DFT results

Compound  Symmetry  Functional  Result
NaTe2O4Cl  P4/mmm  r²SCAN+rVV10  cell volume (Z = 1) 118.2 Å³
CaBa3Se4  Cmmm, orthorhombic  r2SCAN  cell volume V (16 atoms) 545.5 Å³
C6H5ClN2O2  P-1  r²SCAN+rVV10  volume of the conventional unit cell (Z = 2) 328.0 Å³
B27 TiSi  -  PBE  conventional cell volume (Z = 4) 119.8 Å³
Pt3Hf5  P-4m2, tetragonal  PBEsol  volume of the conventional unit cell (8 atoms) 145.5 Å³
PdPrSb  P63/mmc, hexagonal  r2SCAN  unit cell volume 149.1 Å³; number of formula units Z 2; volume per atom 24.85 Å³
MoW3C4  Amm2, orthorhombic  PBEsol  conventional cell volume (16 atoms) 164.1 Å³; volume per atom 10.25 Å³
TiZr  P4/mmm, tetragonal  PBEsol  volume of the conventional unit cell 38.88 Å³; number of formula units Z 1
In6Ir  P4/mmm, tetragonal  HISS  cell volume 165.6 Å³; number of atoms in the cell 7
B20 RuGe  P213, cubic  SCAN  cell volume 112.5 Å³; number of atoms in the cell 8
MgPb2TeO6  Fm-3m, cubic  r2SCAN  unit cell volume (40 atoms) 509.2 Å³
PbGdFeTiO6  Pc  r2SCAN  unit cell volume (Z = 2) 237.8 Å³; volume per atom 11.89 Å³
Fe5CoP3  Amm2  r2SCAN  conventional cell volume (Z = 2) 195.7 Å³; volume per atom 10.87 Å³
MoNb  Pm-3m, cubic  PBEsol  unit cell volume (2 atoms) 32.53 Å³
AgBS2  I-42d, tetragonal  PET-OMAD-S (machine-learned potential)  volume of the conventional unit cell 250.8 Å³; number of formula units Z 4
GaTlNa2S4  I-4, tetragonal  r2SCAN  cell volume V 404.8 Å³; number of formula units Z 2; volume per atom 25.30 Å³